- cubic Sc3Al5O12 in Ia-3d, No. 230: r2SCAN meta-GGA bulk modulus 194 GPa
- monoclinic KSeO2Cl in P21/m, No. 11: HSE06 hybrid DFT bulk modulus 7 GPa